r2SCAN run on orthorhombic Li2CdSiO4 (Pnma) finished: bulk modulus = 89 GPa